Calculated properties

- Cs$_2$Mg$_2$RhSb$_3$O$_{12}$ (P$\bar{4}$, #81): DFT (PBEsol) volume of the unit cell 644.0 Å³, number of formula units Z 2
- B1 germanium carbide: r2SCAN meta-GGA volume of the unit cell (Z = 4) 82.05 Å³
- Ge$_2$Si$_3$ (R$\bar{3}$m, #166): DFT (PBEsol) volume of the unit cell (hexagonal axes, 30 atoms) 631.6 Å³
- CaMg$_3$O$_4$ (Pm$\bar{3}$m, #221): r2SCAN meta-GGA volume of the unit cell (8 atoms) 85.28 Å³